DFT results

When monoclinic Cu₆Zn₅Ge (space group P2/m) is calculated with r2SCAN meta-GGA, the resistivity × MFP, worst axis is 11.1 ×10⁻¹⁶ Ω m².

When tetragonal AgAu₆Ga (space group P4/mmm) is calculated with r2SCAN meta-GGA, the resistivity × MFP, worst axis is 10.1 ×10⁻¹⁶ Ω m².

When orthorhombic CaRhPd (space group Imma) is calculated with r2SCAN meta-GGA, the resistivity × MFP, worst axis is 17.4 ×10⁻¹⁶ Ω m² and the spin polarization P of the electric current is -3 %.

When rhombohedral ZrMo₂Fe₉ (space group R3̄m) is calculated with r2SCAN meta-GGA, the resistivity × MFP, worst axis is 24.1 ×10⁻¹⁶ Ω m² and the spin polarization P of the electric current is 22 %.

When monoclinic HfZr₂Co₂Pd₂As₄ (space group Pm) is calculated with r2SCAN meta-GGA, the resistivity × MFP, worst axis is 101 ×10⁻¹⁶ Ω m².

When SrCa2InN (space group P4/mmm) is calculated with r²SCAN+rVV10, the resistivity × MFP, worst axis is 32.9 ×10⁻¹⁶ Ω m².

We ran r²SCAN+rVV10 on rhombohedral Y₈SbTe₄Se₃ (space group R3̄m) and found that its resistivity × MFP, worst axis is 41.0 ×10⁻¹⁶ Ω m².

We ran r2SCAN meta-GGA on CaPd2Sn (space group R-3m) and found that its resistivity × MFP, worst axis is 16.8 ×10⁻¹⁶ Ω m².

When Sc4RhIn3 (space group P4/mmm) is calculated with r2SCAN meta-GGA, the resistivity × MFP, worst axis is 27.2 ×10⁻¹⁶ Ω m².

When La2ON (space group P-3m1) is calculated with r2SCAN meta-GGA, the resistivity × MFP, worst axis is 28.7 ×10⁻¹⁶ Ω m².

When orthorhombic ScRhP (space group Pnma) is calculated with r2SCAN meta-GGA, the resistivity × MFP, worst axis is 34.7 ×10⁻¹⁶ Ω m².

We ran r2SCAN meta-GGA on Y2IrSi3 (space group P63/mmc) and found that its resistivity × MFP, worst axis is 36.2 ×10⁻¹⁶ Ω m².

When monoclinic Ni₂Pt₈Au (space group C2/m) is calculated with r2SCAN meta-GGA, the resistivity × MFP, worst axis is 14.2 ×10⁻¹⁶ Ω m² and the spin polarization P of the electric current is 13 %.

When ScV2Ru5B2 (space group Cmmm) is calculated with r2SCAN meta-GGA, the resistivity × MFP, worst axis is 38.4 ×10⁻¹⁶ Ω m².

We ran r2SCAN meta-GGA on orthorhombic VWRuPt (space group Pmmm) and found that its resistivity × MFP, worst axis is 7.57 ×10⁻¹⁶ Ω m².

We ran r2SCAN meta-GGA on rhombohedral V₃Mn₂Al₂ (space group R3̄m) and found that its resistivity × MFP, worst axis is 63.8 ×10⁻¹⁶ Ω m².

When orthorhombic Cu₇Ag (space group Cmmm) is calculated with r2SCAN meta-GGA, the resistivity × MFP, worst axis is 8.11 ×10⁻¹⁶ Ω m².

We ran r²SCAN+rVV10 on trigonal ordered Ba₀.₅Sr₀.₅PtAs (space group P3̄m1) and found that its resistivity × MFP, worst axis is 65.6 ×10⁻¹⁶ Ω m².

When hexagonal TbCo₆Ge₆ (space group P6/mmm) is calculated with r2SCAN meta-GGA, the resistivity × MFP, worst axis is 55.5 ×10⁻¹⁶ Ω m².

When tetragonal NbNi₆In (space group P4/mmm) is calculated with r2SCAN meta-GGA, the resistivity × MFP, worst axis is 48.8 ×10⁻¹⁶ Ω m².

When monoclinic La₃Rh₂Au₄ (space group C2/m) is calculated with r2SCAN meta-GGA, the resistivity × MFP, worst axis is 32.0 ×10⁻¹⁶ Ω m².

We ran r2SCAN meta-GGA on orthorhombic MgPd₂Zn₁₀ (space group Fmmm) and found that its resistivity × MFP, worst axis is 13.8 ×10⁻¹⁶ Ω m².

When orthorhombic FeNiAl₁₂ (space group Amm2) is calculated with r2SCAN meta-GGA, the resistivity × MFP, worst axis is 16.2 ×10⁻¹⁶ Ω m².

When tetragonal Ni₁₂Al₄C (space group P4/mmm) is calculated with r2SCAN meta-GGA, the resistivity × MFP, worst axis is 55.1 ×10⁻¹⁶ Ω m² and the spin polarization P of the electric current is 26 %.